LDA gives BSe (space group R-3m, #166) a calculated smallest direct gap of 2.867 eV.